Computed values

| Crystal | Space group | System | Method | Remark | Result | measured |
|---|---|---|---|---|---|---|
| Ir3B2 | Imma | - | MACE-MPA-0 (machine-learned potential) | - | formation energy -0.20 eV atom⁻¹ | - |
| Fe2SbI8 | Cm | - | r²SCAN+U+rVV10 | - | Néel temperature 20 K; T_MF 34 K; Weiss temperature θ_W -56 K; magnon band width 4.7 meV | - |
| intermetallic NbNiCuIn | F-43m | - | r²SCAN | - | incompressibility 169 GPa | - |
| LaGeSi | Imma | - | r²SCAN | - | spectral bandwidth of optical hyperbolicity 0.00 eV; chroma 7; lightness in CIE L*a*b* colour space 78; color coordinate a* 2; b* 7; lowest plasma energy ħω_p over all polarisations 4.64 eV | - |
| Mg2AgAlSe4 (magnesium silver aluminum selenide) | I-42m | - | WC | - | calculated lowest direct bandgap 1.715 eV | - |
| MgRh2Ge (magnesium rhodium germanide) | Fm-3m | (110) facet | r²SCAN | - | electron work function 4.41 eV | - |
| Cs6TeSO8F2 | F-43m | (111) plane strained biaxially by +3%, remaining dimensions unchanged | PBEsol | doubtful | harmonic average of the effective mass of holes over crystal directions 4.253 m₀ | - |
| w-BN | P63mc | -1.5% uniaxial strain along [11-20] | non-SCC DFTB (tight binding) | - | calculated energy band gap 8.73 eV | unstrained BN (phase not stated): band gap = 6.4 eV (300 K, indirect) |
| HgMnF6 | R-3 | - | HSE06 | - | maximum absolute local magnetic moment on Mn (atomic-sphere integration) 2.54 μB | - |
| Bi3PS3(010) surface | P21/m | d_slab = 4.1 Å | r²SCAN | - | surface electron affinity 4.10 eV | - |
| 1T-TiS2 | P-3m1 | Nb_Ti | r²SCAN+rVV10 with HSE06 band edges | - | ZPL energy for hole capture by the 0 charge state 0.35 eV; lattice reorganization energy λ (h⁺ capture, initial q = 0) 0.12 eV; emission maximum assuming radiative hole capture by a center of charge 0 0.23 eV; spectral width of the emission at T = 300 K (h⁺ capture, initial q = 0) 0.18 eV | - |
| LaRu | P63/mmc | - | r²SCAN | - | V_zz(La) 9.49 ×10²¹ V/m²; La-site field-gradient asymmetry parameter 0.00; magnitude of the La quadrupole coupling constant 47.3 MHz; highest La NQR frequency 10.1 MHz; V_zz(Ru) 5.56 ×10²¹ V/m²; Ru-site field-gradient asymmetry parameter 0.00 | - |